AgZnPO4 [P21] | DFT (r2SCAN) | mean Bader atomic volume of silver 20.2 Å3 | mean Bader atomic volume of zinc 10.5 Å3 | mean Bader atomic volume of phosphorus 2.8 Å3 | mean Bader atomic volume of oxygen 14.8 Å3
Sc4Ru5In [No. 123] | DFT (r2SCAN) | mean Bader atomic volume of scandium 10.0 Å3 | mean Bader atomic volume of ruthenium 21.6 Å3 | mean Bader atomic volume of indium 15.4 Å3
PuAl2Si2 [No. 74] | DFT (r2SCAN) | mean Bader atomic volume of plutonium 20.4 Å3 | mean Bader atomic volume of aluminum 13.7 Å3 | mean Bader atomic volume of silicon 18.5 Å3
full-Heusler Co2TiSi | DFT (r2SCAN) | mean Bader atomic volume of cobalt 12.3 Å3 | mean Bader atomic volume of titanium 8.7 Å3 | mean Bader atomic volume of silicon 13.4 Å3
Rb2CrPu3O12 [No. 12] | r2SCAN+U | mean Bader atomic volume of rubidium 30.5 Å3 | mean Bader atomic volume of chromium 7.4 Å3 | mean Bader atomic volume of plutonium 13.9 Å3 | mean Bader atomic volume of oxygen 15.9 Å3
ZnMnTi2O6 [No. 146] | r2SCAN+U | mean Bader atomic volume of zinc 9.0 Å3 | mean Bader atomic volume of manganese 9.7 Å3 | mean Bader atomic volume of titanium 6.9 Å3 | mean Bader atomic volume of oxygen 12.3 Å3
Sr2BiNbO6 [No. 201] | DFT (r2SCAN) | mean Bader atomic volume of strontium 17.3 Å3 | mean Bader atomic volume of bismuth 16.9 Å3 | mean Bader atomic volume of niobium 8.9 Å3 | mean Bader atomic volume of oxygen 14.8 Å3
AgPd(SO4)2 [No. 2] | DFT (r2SCAN) | mean Bader atomic volume of silver 19.1 Å3 | mean Bader atomic volume of palladium 12.4 Å3 | mean Bader atomic volume of sulfur 3.5 Å3 | mean Bader atomic volume of oxygen 13.1 Å3
YCuPb [No. 186] | DFT (r2SCAN) | mean Bader atomic volume of yttrium 16.6 Å3 | mean Bader atomic volume of copper 18.9 Å3 | mean Bader atomic volume of lead 31.7 Å3
KTbO2 [No. 166] | DFT (r2SCAN) | mean Bader atomic volume of potassium 18.6 Å3 | mean Bader atomic volume of terbium 14.3 Å3 | mean Bader atomic volume of oxygen 16.0 Å3
CrTiF6 [I4/mmm] | r2SCAN+U | mean Bader atomic volume of chromium 10.1 Å3 | mean Bader atomic volume of titanium 6.5 Å3 | mean Bader atomic volume of fluorine 15.8 Å3
Pd7GaP2 [I4/mmm] | DFT (r2SCAN) | mean Bader atomic volume of palladium 15.9 Å3 | mean Bader atomic volume of gallium 12.5 Å3 | mean Bader atomic volume of phosphorus 12.7 Å3